Computed values

Calculations on Rb2MgO2 [I-42d] with HSE06 yield a calculated minimum vertical gap between the valence and conduction bands of 3.57 eV, a calculated fundamental gap including spin–orbit effects of 3.19 eV, a density ρ of 4.11 g/cm³ and an energy relative to competing phases of 139 meV/atom.

Calculations on C₁₆H₁₄N₂O₅ [P1̄] with HSE06 yield a calculated minimum vertical gap between the valence and conduction bands of 1.71 eV and a calculated fundamental gap including spin–orbit effects of 1.67 eV.

Calculations on TlMn₂Br₆ [P3̄1m] with HSE06 yield a calculated minimum vertical gap between the valence and conduction bands of 0.83 eV and a calculated fundamental gap including spin–orbit effects of 0.58 eV.

Calculations on CsCuF3 [I4/mcm] with HSE06 yield a calculated minimum vertical gap between the valence and conduction bands of 4.91 eV.

With r2SCANh, we obtain for neodymium orthotantalate [Cmc2₁] (remark: 4f levels left out) a calculated minimum vertical gap between the valence and conduction bands of 5.10 eV and a calculated fundamental gap including spin–orbit effects of 4.85 eV.

Calculations on CsLuMnO₃ [Cmcm] with r2SCAN+U yield a calculated minimum vertical gap between the valence and conduction bands of 2.49 eV.

Calculations on NaAcCd₂O₄ [I4/mmm] with HSE06 yield a calculated minimum vertical gap between the valence and conduction bands of 1.15 eV, a calculated fundamental gap including spin–orbit effects of 0.68 eV and a calculated spin-orbit-corrected direct band-gap energy of 0.68 eV.

With HSE06, we obtain for Ag₅AtF₄ [C2/m] a calculated minimum vertical gap between the valence and conduction bands of 0.33 eV and a calculated fundamental gap including spin–orbit effects of 0.00 eV.

Calculations on Pb₂HgCrO₆ [P1̄] with HSE06 yield a calculated minimum vertical gap between the valence and conduction bands of 2.78 eV, a calculated fundamental gap including spin–orbit effects of 2.77 eV and a calculated spin-orbit-corrected direct band-gap energy of 2.78 eV.

With r2SCAN, we obtain for YAg₂ScO₄ [P3̄m1] a calculated minimum vertical gap between the valence and conduction bands of 3.20 eV.

Calculations on Bi₂GeS₄ [R3̄m] with HSE06 yield a calculated minimum vertical gap between the valence and conduction bands of 1.14 eV and a calculated fundamental gap including spin–orbit effects of 0.66 eV.

Calculations on KTlB₂Br₈ [R3̄] with HSE06 yield a calculated minimum vertical gap between the valence and conduction bands of 5.62 eV, a calculated fundamental gap including spin–orbit effects of 4.90 eV and a calculated spin-orbit-corrected direct band-gap energy of 4.96 eV.